Compound & Space group & Method & Remark & Result \\
\hline
MoRh$_{2}$Zn & P4/mmm & AM05 & - & conventional cell volume 54.77 Å³; number of formula units Z 1; volume per atom 13.69 Å³ \\
Mn3Ge & Pm-3n & HSEsol & doubtful & conventional cell volume (Z = 2) 124.2 Å³ \\